DFT results

- CsLi2BrCl2 in Cmcm: r2SCAN+rVV10 cell volume V (Z = 4) 650.2 Å³
- Zn3STe2 in Imm2: SevenNet-0+D3(BJ) (machine-learned potential) cell volume V (Z = 2) 301.4 Å³
- Mg2PdZn in P4/mmm: GGA-PBEsol cell volume V 65.23 Å³, number of formula units Z 1, volume per atom 16.31 Å³
- Ge2SSe in R-3m: GGA-PBEsol cell volume V (hexagonal axes) 243.0 Å³, number of formula units Z 3, volume per atom 20.25 Å³
- MoAu4 in R-3m: r²SCAN cell volume V (hexagonal axes) 256.0 Å³, number of atoms in the cell 15
- Rh4Zn3In in R-3m: r²SCAN cell volume V (hexagonal axes) 338.6 Å³, number of formula units Z 3
- BaGa2Ge2 in I4/mmm: HISS+SOC cell volume V (10 atoms) 234.5 Å³
- V2Co3Sn2 in I4/mmm: r²SCAN cell volume V (14 atoms) 220.4 Å³